DFT results

PdNiSi (space group Amm2); SevenNet-0 (machine-learned potential) (remark: doubtful: it relaxed to a cell whose proportions differ from the given one's by over 8%); cell volume: 238.1 Å³; number of atoms in the cell: 18